MnCO3 [P2/c, monoclinic]
functional: r2SCAN+U
calculated E_gap: 4.21 eV

K2Er2HfSe6 [C2/m, monoclinic]
functional: hybrid DFT (HSE06)
remark: 4f levels left out
calculated E_gap: 2.30 eV

Ca3Zn2Bi4 [C2/m, monoclinic]
functional: r2SCAN+rVV10
calculated E_gap: 0.00 eV

CaCd2F6 [P4_2/mnm, tetragonal]
functional: hybrid DFT (HSE06)
calculated E_gap: 5.97 eV

MgTe [P-6m2]
functional: DFT (r2SCAN)
calculated E_gap: 0.00 eV
expt.: MgTe (phase not stated): band gap 3.49 eV

FeHf(SO4)3 [Cc, monoclinic]
functional: hybrid DFT (HSE06)
calculated E_gap: 3.86 eV

Fe2Pd9Au [P4/mmm, tetragonal]
functional: DFT (r2SCAN)
calculated E_gap: 0.00 eV

RbCeAuS3 [Cmcm]
functional: hybrid DFT (HSE06)
calculated E_gap: 1.75 eV

NaCaInF6 [P3, trigonal]
functional: hybrid DFT (HSE06)
calculated E_gap: 6.71 eV

Sc2OsAg [P4/mmm, tetragonal]
functional: HSE12s
calculated E_gap: 0.00 eV

Ni2Pd [Immm, orthorhombic]
functional: DFT (r2SCAN)
calculated E_gap: 0.00 eV

CdZnS2 [P-4m2, tetragonal]
functional: G0W0 with spin-orbit coupling
calculated E_gap: 2.85 eV